First-principles data

Formula; Symmetry; Theory; Volume of the conventional unit cell (hexagonal axes) [Å³]; Number of formula units Z
Cd2Zn2Te3Se; R3m; Stillinger-Weber (force field); 706.5; 3